Crystal	Symmetry	Functional	Result
rock-salt VN	Fm-3m	PBEsol	unit cell volume (8 atoms) 67.73 Å³
HgBrCl	P212121	r²SCAN+rVV10	cell volume (Z = 4) 361.8 Å³
tetragonal Rb3Mg2Cl7	I4/mmm	r²SCAN+rVV10	unit cell volume 639.6 Å³; number of formula units Z 2
Fr3CsCuBr3	Amm2	PBEsol	cell volume V (16 atoms) 774.3 Å³